YScO2Se (space group P21/m), Zr on Sc's site / DD-RSH-CAM (remark: further charges may be stable) / (+1/0) defect level above the top of the valence band 3.39 eV / (+1/0) defect level below the bottom of the conduction band 0.44 eV